Compound	Symmetry	Case	Functional	Result	measured
SrTa2O6	P-31m	-	r2SCAN	mass per unit volume 6.947 g/cm3; average nearest-neighbor distance ⟨dNN⟩ 2.055 Å; unit-cell edge length a 5.326 Å; length of lattice vector c 5.309 Å; mean distance d_avg of the 6 nearest atoms from the Sr site 2.559 Å	-
gamma-CuI	F-43m	-	r2SCAN	mass per unit volume 5.79 g/cm3; energy relative to competing phases 22 meV per atom; crystal binding energy relative to isolated atoms 2.77 eV per atom	density = 5.62 g/cm³ (marshite, 298 K), cohesive energy = 2.65 eV per atom
Ga4SnO8	C2/m	-	r2SCAN	mass per unit volume 5.81 g/cm3; energy relative to competing phases 10 meV per atom; crystal binding energy relative to isolated atoms 4.90 eV per atom	-
Y2AlSn2	Immm	-	r2SCAN	mass per unit volume 5.773 g/cm3; average nearest-neighbor distance ⟨dNN⟩ 2.960 Å; unit-cell edge length a 4.250 Å; lattice parameter b 6.642 Å; length of lattice vector c 9.011 Å; average bond length from Al to its 8 closest atoms 3.074 Å	-
SrW5Si3	Pmma	-	r2SCAN	mass per unit volume 11.24 g/cm3; energy relative to competing phases 85 meV per atom; crystal binding energy relative to isolated atoms 6.32 eV per atom; DOS at the Fermi level 0.44 per eV per atom	-
Pd5SnSi	P4/mmm	-	r2SCAN	mass per unit volume 10.27 g/cm3; energy relative to competing phases -21 meV per atom; crystal binding energy relative to isolated atoms 4.66 eV per atom; DOS at the Fermi level 0.15 per eV per atom	-
NaTh2S3	R-3m	-	r2SCAN	mass per unit volume 6.72 g/cm3; energy relative to competing phases 72 meV per atom; crystal binding energy relative to isolated atoms 5.56 eV per atom; DOS at the Fermi level 0.12 per eV per atom	-
antiperovskite Fe3RhN	-	-	r2SCAN	mass per unit volume 8.36 g/cm3; energy relative to competing phases 42 meV per atom; crystal binding energy relative to isolated atoms 4.98 eV per atom; DOS at the Fermi level 0.61 per eV per atom	-
BeMg3Se2Te2	Pmm2	-	PBEsol	mass per unit volume 3.832 g/cm3; average nearest-neighbor distance ⟨dNN⟩ 2.549 Å; unit-cell edge length a 4.158 Å; lattice parameter b 4.210 Å; length of lattice vector c 12.25 Å; mean distance d_avg of the 4 nearest atoms from the Mg site 2.659 Å	-
Cd3As2	P-4m2	NM calculation	r2SCAN	mass per unit volume 6.27 g/cm3; crystal binding energy relative to isolated atoms 1.90 eV per atom; DOS at the Fermi level 0.077 per eV per atom	Cd3As2 (I41/acd): density = 6.25 g/cm³ (300 K, X-ray)
Ba3Al2Ge3	Cmcm	-	PBEsol	mass per unit volume 5.15 g/cm3; energy relative to competing phases 0 meV per atom; DOS at the Fermi level 0.32 per eV per atom	-
CaIn2S4	R3m	-	r²SCAN+D3(BJ)	mass per unit volume 3.726 g/cm3; average nearest-neighbor distance ⟨dNN⟩ 2.597 Å; unit-cell edge length a 4.235 Å; length of lattice vector c 34.26 Å; mean distance d_avg of the 4 nearest atoms from the Ca site 2.645 Å	CaIn2S4 (spinel, Fd-3m): density = 4.1 g/cm³